delafossite CuYO2 (R-3m), point defect Zr_Y, in the growth that favours it most; r2SCAN with HSE06 band edges; defect formation enthalpy with the Fermi energy at midgap: 1.59 eV
orthorhombic Si2Se (Cmcm), point defect Cl_Se, in the growth that favours it most; r2SCAN+rVV10 with HSE06 band edges; defect formation enthalpy with the Fermi energy at midgap: 1.50 eV